At the r2SCAN level, orthorhombic tellurium dioxide (Ima2) shows a largest Pockels coefficient of 5.18 pm/V, a largest n3r of 46.8 pm/V and a largest n3r over the permittivity along the field of 2.98 pm/V.
According to r2SCAN and r2SCAN+rVV10, orthorhombic CdBeTe2 (Pmc21) has a largest Pockels coefficient of 3.33 pm/V, a largest n3r of 66.5 pm/V and a largest n3r over the permittivity along the field of 6.74 pm/V.
According to r2SCAN and r2SCAN+rVV10, rhombohedral MgZnSe2 (R3m) has a largest Pockels coefficient of 1.88 pm/V, a largest n3r of 23.1 pm/V and a largest n3r over the permittivity along the field of 2.84 pm/V.
According to r2SCAN and r2SCAN+rVV10, cubic HgCd3S4 (P-43m) has a largest Pockels coefficient of 6.76 pm/V, a largest n3r of 106 pm/V, a largest n3r over the permittivity along the field of 9.26 pm/V and a refractive index of 2.501.
According to r2SCAN and r2SCAN+rVV10, monoclinic KLaSiS4 (P21) has a largest Pockels coefficient of 2.43 pm/V, a largest n3r of 24.7 pm/V and a largest n3r over the permittivity along the field of 1.51 pm/V.
According to r2SCAN, LiNbO3-type zinc metatitanate has a largest Pockels coefficient of 24.3 pm/V, a largest n3r of 279 pm/V and a largest n3r over the permittivity along the field of 9.92 pm/V.
At the r2SCAN and r2SCAN+rVV10 level, defect chalcopyrite mercury gallium selenide shows a largest Pockels coefficient of 6.32 pm/V, a largest n3r of 132 pm/V and a largest n3r over the permittivity along the field of 10.7 pm/V.
According to r2SCAN, hexagonal NaSb3F10 (P63) has a largest Pockels coefficient of 3.70 pm/V, a largest n3r of 13.1 pm/V and a largest n3r over the permittivity along the field of 2.69 pm/V.
At the r2SCAN level, hexagonal BiTa7O19 (P-6c2) shows a largest Pockels coefficient of 0.44 pm/V, a largest n3r of 5.53 pm/V and a largest n3r over the permittivity along the field of 0.14 pm/V.
At the r2SCAN level, orthorhombic Na2PtS2 (Cmc21) shows a largest Pockels coefficient of 2.83 pm/V, a largest n3r of 45.1 pm/V and a largest n3r over the permittivity along the field of 3.29 pm/V.
At the r2SCAN level, orthorhombic scandium tantalate (Pnc2) shows a largest Pockels coefficient of 7.20 pm/V, a largest n3r of 71.8 pm/V and a largest n3r over the permittivity along the field of 3.18 pm/V.
At the r2SCAN and r2SCAN+rVV10 level, orthorhombic Bi3AlS6 (Cmc21) shows a largest Pockels coefficient of 9.44 pm/V, a largest n3r of 317 pm/V and a largest n3r over the permittivity along the field of 5.34 pm/V.
According to r2SCAN and r2SCAN+rVV10, cubic Cd3BeSe4 (P-43m) has a largest Pockels coefficient of 3.13 pm/V, a largest n3r of 49.6 pm/V, a largest n3r over the permittivity along the field of 5.16 pm/V and a refractive index of 2.512.
According to r2SCAN, orthorhombic SrZnF4 (Cmc21) has a largest Pockels coefficient of 2.72 pm/V, a largest n3r of 9.26 pm/V and a largest n3r over the permittivity along the field of 0.61 pm/V.
According to r2SCAN and r2SCAN+rVV10, orthorhombic MgCd2Se3 (Imm2) has a largest Pockels coefficient of 3.48 pm/V, a largest n3r of 45.6 pm/V and a largest n3r over the permittivity along the field of 5.33 pm/V.
At the r2SCAN level, trigonal KNaTeO3·3H2O (P31c) shows a largest Pockels coefficient of 1.34 pm/V, a largest n3r of 5.61 pm/V and a largest n3r over the permittivity along the field of 1.04 pm/V.